| formula | symmetry | case | functional | remark | result |
|---|---|---|---|---|---|
| InGaZnO4 glass | - | Ni_{Ga} | HSE06 hybrid DFT | this method failed its lab check; a learned potential made the glass | standard deviation over sites of the 0/-1 transition level above the valence band edge 0.25 eV |
| Al2TiS4 | C2, No. 5 | - | r2SCAN+rVV10 | - | computed bandgap energy 0.00 eV |
| BaSrBr2F2 | P4mm | - | r2SCAN meta-GGA | - | avg. Bader charge (Ba) 1.63 e; avg. Bader charge (Sr) 1.69 e; avg. Bader charge (Br) -0.79 e; avg. Bader charge (F) -0.86 e |
| Na2PbP2O7 | P-1, No. 2 | - | r2SCAN meta-GGA | - | Pb 6s orbital occupancy per atom 1.8; occupied Pb 6s band centre relative to the VBM -4.91 eV; Pb 6p orbital occupancy per atom 0.9; occupied Pb 6p band centre relative to the VBM -3.40 eV; P 3p orbital occupancy per atom 1.1; occupied P 3p band centre relative to the VBM -5.11 eV |
| Ca2Bi2O2S3 | C2/m, No. 12 | - | r2SCAN meta-GGA | - | single-crystal elastic constant C44 25.4 GPa; single-crystal elastic constant C55 10.4 GPa; single-crystal elastic constant C66 42.6 GPa; single-crystal elastic constant C15 18.0 GPa; single-crystal elastic constant C25 9.7 GPa; single-crystal elastic constant C35 8.9 GPa |
| (110)-oriented B2 ScCd surface | Pm-3m, No. 221 | ScCd termination above ScCd | r2SCAN meta-GGA | - | specific surface energy 1.25 J/m2 |
| (113)-oriented Fe5Ni7 surface | P4/mmm, No. 123 | slab: large | r2SCAN meta-GGA | - | r2SCAN-calculated carbon adsorption energy ΔE_C 2.36 eV; r2SCAN-calculated oxygen adsorption energy ΔE_O -0.79 eV; difference in adsorption energies (C minus O) at the r²SCAN level 3.15 eV |
| HfZrMoTe6 | P3m1, No. 156 | - | BEEF-vdW | - | volume per atom 29.9 Å³ per atom |
| Li3Co2GaO6 | C2/m, No. 12 | - | r2SCAN+U | - | εs 13.4 |
| YScGa | P-62m, No. 189 | - | r2SCAN meta-GGA | - | ε2^inter(3 eV) 9.3; ε2^inter(5 eV) 7.1 |
| Ta4N5 | I4/m | - | Eliashberg theory (on r2SCAN's linear response, with PBEsol's spin-orbit correction) | - | Sommerfeld constant from r2SCAN with any spin-orbit coupling correction included 8.57 mJ/(mol K²); Tc (anisotropic Eliashberg, r2SCAN, any SOC correction included) 12.4 K; electron-phonon interaction constant λ 1.489; r2SCAN-based isotropic Migdal–Eliashberg critical temperature corrected for spin-orbit interaction where applicable 11.6 K; relative spread of the superconducting gap over the Fermi surface (r2SCAN, with any SOC correction) 77 %; defect-free London length λL calculated with r2SCAN, including the spin-orbit correction if any 59 nm |
| ZnNiFeF6 | P42nm | - | r2SCAN+U | without LO-TO splitting | highest Γ-point phonon frequency 520 cm^-1 |